Calculated properties

Hg4Se3Te in Cm, No. 8 by PBEsol => mean distance from the Hg site to its 4 nearest neighbours 2.700 Å